Q: What does r2SCAN+rVV10 give for non-crystalline Si-Al-Zr-O (cation ratio Si:Al:Zr = 50:29:21) (remark: a learned potential made the glass; this method failed its lab check; its conductivities tend to be low)?
A: The AF thermal conductivity at 600 K is 1.07 W/mK.

Q: What does r2SCAN+rVV10 give for non-crystalline arsenic-antimony-tellurium-selenium (24 at.% As, 24 at.% Sb, 29 at.% Te and 23 at.% Se) (remark: a learned potential made the glass; this method failed its lab check; its conductivities tend to be low)?
A: The AF thermal conductivity at 600 K is 0.149 W/mK.

Task: estimate the r2SCAN+rVV10 result for amorphous In14Sn8Se78 (remark: a learned potential made the glass; this method failed its lab check; its conductivities tend to be low).
Answer: AF thermal conductivity at 600 K 0.154 W/mK

Q: What does r2SCAN+rVV10 give for non-crystalline germanium-silicon-selenium (30 at.% Ge, 28 at.% Si and 42 at.% Se) (remark: a learned potential made the glass; this method failed its lab check; its conductivities tend to be low)?
A: The AF thermal conductivity at 100 K is 0.189 W/mK, the AF thermal conductivity at 150 K is 0.207 W/mK, the AF thermal conductivity at 200 K is 0.215 W/mK, the AF thermal conductivity at 250 K is 0.220 W/mK, the AF thermal conductivity at 400 K is 0.225 W/mK and the AF thermal conductivity at 500 K is 0.227 W/mK.

Q: What does r2SCAN+rVV10 give for non-crystalline Ti-Hf-Ta-O (cation ratio Ti:Hf:Ta = 62:30:8) (remark: a learned potential made the glass; this method failed its lab check; its conductivities tend to be low)?
A: The AF thermal conductivity at 100 K is 0.414 W/mK, the AF thermal conductivity at 150 K is 0.604 W/mK, the AF thermal conductivity at 200 K is 0.750 W/mK, the AF thermal conductivity at 250 K is 0.858 W/mK, the AF thermal conductivity at 400 K is 1.04 W/mK and the AF thermal conductivity at 500 K is 1.09 W/mK.

Task: estimate the r2SCAN+rVV10 result for amorphous Ge5Te88Se7 (remark: a learned potential made the glass; this method failed its lab check; its conductivities tend to be low).
Answer: AF thermal conductivity at 100 K 0.139 W/mK, AF thermal conductivity at 150 K 0.143 W/mK, AF thermal conductivity at 200 K 0.145 W/mK, AF thermal conductivity at 250 K 0.146 W/mK, AF thermal conductivity at 400 K 0.147 W/mK and AF thermal conductivity at 500 K 0.147 W/mK

Q: What does r2SCAN+rVV10 give for non-crystalline Al24.5Si14.8Ba3O34.6N23.1 (remark: a learned potential made the glass; this method failed its lab check; its conductivities tend to be low)?
A: The AF thermal conductivity at 100 K is 0.453 W/mK, the AF thermal conductivity at 150 K is 0.713 W/mK, the AF thermal conductivity at 200 K is 0.908 W/mK, the AF thermal conductivity at 250 K is 1.05 W/mK, the AF thermal conductivity at 400 K is 1.30 W/mK and the AF thermal conductivity at 500 K is 1.38 W/mK.

Q: What does r2SCAN+rVV10 give for amorphous Ta52Zn19Ti17Ge12 oxide (remark: a learned potential made the glass; this method failed its lab check; its conductivities tend to be low)?
A: The AF thermal conductivity at 600 K is 0.872 W/mK.